Computed values

formula, space group, functional, remark, result, expt.
Rb4SrCd3F12, Im-3m, r2SCAN meta-GGA, -, convex hull distance ΔE_hull 27 meV/atom; cohesive energy Ec 3.86 eV atom⁻¹; calculated density 4.56 g cm⁻³, -
orthorhombic HfNiZnO₄, "Imma, #74", r2SCAN+U, -, convex hull distance ΔE_hull 65 meV/atom; calculated density 7.56 g cm⁻³; heat of formation with spin-orbit effects included -2.447 eV atom⁻¹, -
rhombohedral GaScNa₂I₆, "R3, #146", r2SCAN+rVV10, -, convex hull distance ΔE_hull 64 meV/atom; cohesive energy Ec 3.00 eV atom⁻¹; calculated density 4.18 g cm⁻³; heat of formation with spin-orbit effects included -1.166 eV atom⁻¹, -
AgScSnS3, Pnma, r2SCAN meta-GGA, -, convex hull distance ΔE_hull 70 meV/atom; cohesive energy Ec 4.22 eV atom⁻¹; calculated density 4.56 g cm⁻³; heat of formation with spin-orbit effects included -1.050 eV atom⁻¹, -
monoclinic NaCO₂Br, "C2/m, #12", r2SCAN meta-GGA, -, convex hull distance ΔE_hull 34 meV/atom; cohesive energy Ec 4.65 eV atom⁻¹; calculated density 2.34 g cm⁻³, -
RbCoC4O4, C2/c, r2SCAN meta-GGA, -, convex hull distance ΔE_hull 257 meV/atom; cohesive energy Ec 5.62 eV atom⁻¹; calculated density 2.24 g cm⁻³, -
Cs3LuAs2S8, P-1, r2SCAN+rVV10, -, convex hull distance ΔE_hull 18 meV/atom; cohesive energy Ec 3.77 eV atom⁻¹; calculated density 3.80 g cm⁻³, -
rhombohedral Sc₃DyNa₄Te₈, "R3̄m, #166", r2SCAN+rVV10, 4f levels left out, convex hull distance ΔE_hull 6 meV/atom; calculated density 5.03 g cm⁻³; heat of formation with spin-orbit effects included -1.431 eV atom⁻¹, -
C20H16N2O2, P-1, r2SCAN+rVV10, -, convex hull distance ΔE_hull 360 meV/atom; cohesive energy Ec 5.10 eV atom⁻¹; calculated density 1.42 g cm⁻³, -
In2S3, C2/m, r2SCAN meta-GGA, -, convex hull distance ΔE_hull 30 meV/atom; cohesive energy Ec 3.47 eV atom⁻¹; calculated density 4.52 g cm⁻³, "In2S3 (I41/amd): cohesive energy 3.45 eV per atom (heats of formation); In2S3 (β, I41/amd): density 4.63 g/cm³ (300 K)"
K2Sn2Se5, C2/c, r2SCAN+rVV10, -, convex hull distance ΔE_hull 0.0 meV/atom; cohesive energy Ec 3.34 eV atom⁻¹; calculated density 4.42 g cm⁻³; heat of formation with spin-orbit effects included -0.862 eV atom⁻¹, -
monoclinic MgH₂S₂O₈, "P2₁/c, #14", r2SCAN meta-GGA, -, convex hull distance ΔE_hull 0.0 meV/atom; cohesive energy Ec 4.34 eV atom⁻¹; calculated density 2.48 g cm⁻³, -
monoclinic C₇H₂Br₂FN, "P2₁/c, #14", r2SCAN+rVV10, -, convex hull distance ΔE_hull 340 meV/atom; cohesive energy Ec 5.18 eV atom⁻¹; calculated density 2.48 g cm⁻³, -
monoclinic UY₂K₃S₆, "C2/m, #12", r2SCAN+rVV10, -, convex hull distance ΔE_hull 7 meV/atom; cohesive energy Ec 5.05 eV atom⁻¹; calculated density 3.85 g cm⁻³; heat of formation with spin-orbit effects included -2.046 eV atom⁻¹, -
monoclinic CrTlO₄F, "C2/m, #12", r2SCAN meta-GGA, -, convex hull distance ΔE_hull 39 meV/atom; cohesive energy Ec 4.08 eV atom⁻¹; calculated density 4.91 g cm⁻³; heat of formation with spin-orbit effects included -1.515 eV atom⁻¹, -
monoclinic Sr₄GeN₄, "C2/c, #15", r2SCAN meta-GGA, -, convex hull distance ΔE_hull 24 meV/atom; cohesive energy Ec 4.12 eV atom⁻¹; calculated density 4.87 g cm⁻³, -
monoclinic BiErNa₂S₄, "P2/m, #10", r2SCAN meta-GGA, 4f levels left out, convex hull distance ΔE_hull 3 meV/atom; calculated density 4.96 g cm⁻³; heat of formation with spin-orbit effects included -1.473 eV atom⁻¹, -
trigonal CaBa₂Po₃, "P3̄m1, #164", r2SCAN+rVV10, -, convex hull distance ΔE_hull 19 meV/atom; cohesive energy Ec 4.10 eV atom⁻¹; calculated density 6.26 g cm⁻³; heat of formation with spin-orbit effects included -1.665 eV atom⁻¹, -
orthorhombic SnGe₂Te₂Se, "Cmc2₁, #36", r2SCAN+rVV10, -, convex hull distance ΔE_hull 147 meV/atom; cohesive energy Ec 3.27 eV atom⁻¹; calculated density 4.93 g cm⁻³; heat of formation with spin-orbit effects included -0.051 eV atom⁻¹, -
orthorhombic ZnErRbTe₃, "Cmcm, #63", r2SCAN+rVV10, 4f levels left out, convex hull distance ΔE_hull 0.0 meV/atom; calculated density 5.83 g cm⁻³; heat of formation with spin-orbit effects included -1.258 eV atom⁻¹, -
monoclinic TiY₂Li₃S₆, "C2/m, #12", r2SCAN meta-GGA, -, convex hull distance ΔE_hull 34 meV/atom; cohesive energy Ec 4.87 eV atom⁻¹; calculated density 3.17 g cm⁻³, -
monoclinic C₁₅H₁₆N₂OS, "P2₁, #4", r2SCAN+rVV10, -, convex hull distance ΔE_hull 216 meV/atom; cohesive energy Ec 4.86 eV atom⁻¹; calculated density 1.40 g cm⁻³, -
monoclinic C₈H₂₃Cl₂N₃V, "Cc, #9", r2SCAN+rVV10, -, convex hull distance ΔE_hull 114 meV/atom; cohesive energy Ec 4.04 eV atom⁻¹; calculated density 1.33 g cm⁻³, -
orthorhombic NbAg₃O₄, "Pmn2₁, #31", r2SCAN meta-GGA, -, convex hull distance ΔE_hull 90 meV/atom; cohesive energy Ec 4.58 eV atom⁻¹; calculated density 6.12 g cm⁻³, -